DFT results

Formula; Space group; Method; Result
monoclinic EuSbO4; No. 14; r2SCAN; "magnitude of the Eu spin magnetic moment with spin-orbit coupling 5.91 Bohr magnetons; total spin magnetic moment with spin-orbit coupling 5.97 μB per formula unit"
TaFe3; Fm-3m; r2SCAN; "magnitude of the Ta spin magnetic moment with spin-orbit coupling 0.52 Bohr magnetons; total spin magnetic moment with spin-orbit coupling 5.77 μB per formula unit"
monoclinic PuBr2Cl5; No. 12; r2SCAN+rVV10; magnitude of the Pu spin magnetic moment with spin-orbit coupling 3.18 Bohr magnetons
CeAc2CoO6; P21/c; r2SCAN+U; magnitude of the Co spin magnetic moment with spin-orbit coupling 2.63 Bohr magnetons
monoclinic Cr4Ta2Ge3C3; No. 15; r2SCAN; magnitude of the Cr spin magnetic moment with spin-orbit coupling 1.69 Bohr magnetons
tetragonal IrRhNi2; No. 119; r2SCAN; magnitude of the Ni spin magnetic moment with spin-orbit coupling 0.29 Bohr magnetons
monoclinic MnCe2Tl3S6; No. 12; r2SCAN+rVV10; "magnitude of the Ce spin magnetic moment with spin-orbit coupling 0.56 Bohr magnetons; magnitude of the Mn spin magnetic moment with spin-orbit coupling 4.39 Bohr magnetons"
CuWO4; P21/c; r2SCAN+U; magnitude of the Cu spin magnetic moment with spin-orbit coupling 0.72 Bohr magnetons
MoPt9Sn2; P4/mmm; r2SCAN; "magnitude of the Mo spin magnetic moment with spin-orbit coupling 1.02 Bohr magnetons; total spin magnetic moment with spin-orbit coupling 1.40 μB per formula unit"
TiTaFe2; Fm-3m; r2SCAN; "magnitude of the Ti spin magnetic moment with spin-orbit coupling 0.64 Bohr magnetons; magnitude of the Ta spin magnetic moment with spin-orbit coupling 0.38 Bohr magnetons; magnitude of the Fe spin magnetic moment with spin-orbit coupling 1.40 Bohr magnetons; total spin magnetic moment with spin-orbit coupling 1.07 μB per formula unit"
K2PuI4Br2; C2/m; r2SCAN+U; magnitude of the Pu spin magnetic moment with spin-orbit coupling 3.97 Bohr magnetons
trigonal PuYCaO6; No. 163; r2SCAN; "magnitude of the Pu spin magnetic moment with spin-orbit coupling 1.06 Bohr magnetons; total spin magnetic moment with spin-orbit coupling 0.95 μB per formula unit"